First-principles data

According to r²SCAN, ZrHf$_2$C$_2$ (#166) has a volume of the unit cell (hexagonal axes) of 228.2 Å³ and a number of formula units Z of 3.
According to r2SCAN+rVV10, RhLuO$_3$ perovskite has a conventional cell volume of 218.8 Å³ and a number of formula units Z of 4.
At the r²SCAN level, Si$_3$B$_4$ (#2) shows a volume of the unit cell of 520.4 Å³, a number of atoms in the cell of 42 and a volume per atom of 12.39 Å³.
At the r²SCAN level, Pr$_3$WO$_9$B (#173) shows a volume of the conventional unit cell (28 atoms) of 371.8 Å³.
According to PET-MAD-S 1.6 (machine-learned potential), NbV2MoB4 (Amm2) has a conventional cell volume of 159.5 Å³ and a number of atoms in the cell of 16.
According to MACE-MPA-0 (machine-learned potential), ordered Sn$_{1.5}$Si$_{1.5}$N$_4$ (#166) has a unit cell volume (hexagonal axes, 42 atoms) of 456.2 Å³.
At the GGA-PBEsol level, A15 PtTa$_3$ shows a unit cell volume of 135.7 Å³ and a number of atoms in the cell of 8.
At the MACE-MPA-0 (machine-learned potential) level, Pd$_2$PtFeMn$_2$ (#99) (remark: not the ground state) shows a unit cell volume (6 atoms) of 88.91 Å³ and a volume per atom of 14.82 Å³.
According to r2SCAN+rVV10, Ta$_3$Si$_2$N$_6$ (#164) has a unit cell volume of 115.9 Å³ and a number of formula units Z of 1.
At the GGA-PBEsol level, Ca2ZrSnO6 (Pmm2) shows a volume of the conventional unit cell of 136.6 Å³ and a number of formula units Z of 1.
At the EAM (force field) level, Cu$_3$AlW$_{10}$Ti$_2$ (#42) shows a unit cell volume (Z = 4) of 1030 Å³.
At the GGA-PBEsol level, Sc$_3$NO$_3$ (#11) shows a unit-cell volume of 158.0 Å³ and a number of atoms in the cell of 14.
According to rev-vdW-DF2, Cu$_2$TeBr$_6$ (#148) has a unit cell volume (hexagonal axes, 27 atoms) of 770.7 Å³.
At the r2SCAN+rVV10 level, Ga$_2$Cs$_3$SiAsTe$_5$ (#2) shows a volume of the unit cell of 917.5 Å³, a number of formula units Z of 2 and a volume per atom of 38.23 Å³.
According to GGA-PBEsol, Nb2O5 (P2/m) has a unit-cell volume (7 atoms) of 96.16 Å³ and a volume per atom of 13.74 Å³.
According to GGA-PBEsol, Sn3Bi2 (Pn-3m) has a volume of the unit cell of 373.8 Å³ and a number of atoms in the cell of 10.